First-principles data

formula	space group	functional	remark	result
B2H8Hg3Te2	#5	r2SCANh	-	unit cell volume (Z = 4) 989.4 Å³
TiO2	P3121	rigid-ion Morse (force field)	-	unit cell volume 172.7 Å³; number of formula units Z 3; volume per atom 19.19 Å³
rhombohedral bismuth ferrite	-	PBE	not the ground state	cell volume V (hexagonal axes, Z = 6) 372.8 Å³; volume per atom 12.43 Å³
Al2AsB2P3	#38	PET-OMAD-S+D3(BJ) (machine-learned potential)	-	cell volume 253.1 Å³; number of atoms in the cell 16
HLiTe	#40	LDA	-	volume of the unit cell 251.4 Å³; number of formula units Z 4
indium aluminum nitride (In3AlN4)	#6	PBE	-	cell volume 116.5 Å³; number of formula units Z 1; volume per atom 14.56 Å³
titanium aluminum oxide (Ti3AlO)	#63	r2SCAN	-	unit-cell volume 274.9 Å³; number of formula units Z 4
Nb-Co compound NbCo	#221	PBEsol	-	volume of the unit cell (Z = 1) 27.95 Å³
FeRuRhGe	F-43m	HSE06	-	unit cell volume (Z = 4) 213.8 Å³; volume per atom 13.36 Å³
ordered Cs0.75Na0.25Pb	#63	r2SCAN	-	cell volume (32 atoms) 1451 Å³
Bi2SSeTe	Pm	PET-OMat-S+D3(BJ) (machine-learned potential)	-	conventional cell volume (Z = 2) 291.9 Å³
LuSbI6	C2	PBEsol+D3(BJ)	-	unit cell volume 574.0 Å³; number of formula units Z 2
Mn-Co compound MnCo	#221	optB88-vdW	-	volume of the conventional unit cell 22.94 Å³; number of formula units Z 1
C16 Zr2Ni	I4/mcm	PBE	-	volume of the unit cell 221.4 Å³; number of atoms in the cell 12
magnesium manganese oxide (Mg2MnO3)	#71	r2SCAN+U	-	cell volume 118.7 Å³; number of formula units Z 2
Mg-Nb-Al compound MgNbAl2	#123	PBEsol	-	cell volume V (Z = 1) 66.24 Å³
Sn3SSe2	Immm	PBE	-	unit-cell volume (Z = 2) 322.2 Å³
Li-Mn-Ni-Sn compound LiMnNiSn	#216	r2SCAN	-	unit-cell volume 227.0 Å³; number of formula units Z 4; volume per atom 14.19 Å³
Nb3O22S4V	#3	r2SCAN+rVV10	-	conventional cell volume 756.6 Å³; number of formula units Z 2
Hg-Sn-Bi compound Hg2SnBi5	#8	PBEsol	-	cell volume 460.8 Å³; number of atoms in the cell 16
magnesium scandium gallium oxide (MgScGaO4)	#160	r2SCAN	-	cell volume (hexagonal axes, 21 atoms) 236.9 Å³; volume per atom 11.28 Å³
antiperovskite OPbSr3	-	PBEsol	-	unit-cell volume (5 atoms) 134.6 Å³; volume per atom 26.92 Å³
Ag-Zn compound Ag3Zn	#139	PBEsol	-	unit cell volume (8 atoms) 127.8 Å³; volume per atom 15.98 Å³
calcium manganese oxide (Ca3Mn2O5)	#166	HSE06	-	unit-cell volume (hexagonal axes) 375.9 Å³; number of atoms in the cell 30; volume per atom 12.53 Å³